DFT results

formula & symmetry & system & functional & result \\
\hline
SnInAu & No. 31 & - & PBEsol & average volume per atom 24 Å³ per atom \\
Sc2CrGe2 & P4/mbm & no spin & r2SCAN & bulk modulus B 119 GPa \\